At the r2SCAN level, Mg3S3Se2Zn2 (R3m, rhombohedral) (under an applied pressure of 1 GPa) shows a lowest optical phonon at the zone centre (negative if imaginary) of 34.48 cm⁻¹, a mean electronic relative permittivity of 4.688, a long-wavelength refractive index (mean over directions) of 2.165 and a birefringence (extraordinary less ordinary index) of -0.065.
At the non-SCC DFTB (tight binding) level, O2Si (C2, monoclinic) (-2.4% biaxial (010) strain at constant perpendicular cell length) shows a lowest optical phonon at the zone centre (negative if imaginary) of 48.49 cm⁻¹.
At the PBEsol level, CuIn2Ni (P4/mmm, tetragonal) shows a lowest optical phonon at the zone centre (negative if imaginary) of 95.10 cm⁻¹.
At the PBEsol level, AlCoMoW (F-43m, cubic) shows a lowest optical phonon at the zone centre (negative if imaginary) of 155.6 cm⁻¹.
At the HSE06 level, Ga2NP (P4/mmm, tetragonal) (-2.4% (001) biaxial strain) shows a lowest optical phonon at the zone centre (negative if imaginary) of -276.3 cm⁻¹.
At the PET-OMat-S (machine-learned potential) level, AlFK2O2 (P-3m1, trigonal) shows a lowest optical phonon at the zone centre (negative if imaginary) of 110.7 cm⁻¹.
According to r2SCAN, Ge2O7ScY (C2, monoclinic) (-2.4% biaxial (001) strain at constant perpendicular cell length) has a lowest optical phonon at the zone centre (negative if imaginary) of 52.88 cm⁻¹.
At the PET-MAD-S 1.6+D3(BJ) (machine-learned potential) level, InSe (C2/m, monoclinic) (-0.75% (100) biaxial strain) (remark: doubtful: it relaxed to a cell whose proportions differ from the given one's by over 8%) shows a lowest optical phonon at the zone centre (negative if imaginary) of 57.74 cm⁻¹.
At the AM05 level, BiMgPSi (I2_12_12_1, orthorhombic) shows a lowest optical phonon at the zone centre (negative if imaginary) of 44.64 cm⁻¹.
At the PBEsol level, MoPt2-type Pt2W (+2% (001) biaxial strain) shows a lowest optical phonon at the zone centre (negative if imaginary) of 101.4 cm⁻¹.
At the HSE06 level, Ti3Te4 (P63/m) shows a lowest optical phonon at the zone centre (negative if imaginary) of 63.49 cm⁻¹.
According to PET-OMAD-S (machine-learned potential), Al5P3Sb2 (R3m, rhombohedral) has a lowest optical phonon at the zone centre (negative if imaginary) of 41.28 cm⁻¹, a mean lattice thermal conductivity at 300 K of 22.03 W/(m K), a lattice thermal conductivity across the c axis at 300 K of 26.60 W/(m K), a lattice thermal conductivity along the c axis at 300 K of 12.89 W/(m K) and a mean lattice thermal conductivity at 300 K with a single isotope of each element of 22.25 W/(m K).
At the PBEsol level, Ca2IrLa2 (P4/mmm, tetragonal) shows a lowest optical phonon at the zone centre (negative if imaginary) of 59.65 cm⁻¹, a resistivity from phonons at 300 K (in the basal plane) of 49.08 μΩ cm, a resistivity from phonons at 300 K (along c) of 52.61 μΩ cm, an electron-phonon coupling constant λ of 0.315 and an electrons' mean free path at 300 K of 5.978 nm.
According to PET-OMat-S (machine-learned potential), Mn2NbTi (P4/mmm, tetragonal) has a lowest optical phonon at the zone centre (negative if imaginary) of 131.8 cm⁻¹.
According to PBEsol, As2O2Se (I4/mmm, tetragonal) has a lowest optical phonon at the zone centre (negative if imaginary) of -185.4 cm⁻¹.
According to PBEsol, BaCuInZn (R3m, rhombohedral) has a lowest optical phonon at the zone centre (negative if imaginary) of 63.41 cm⁻¹.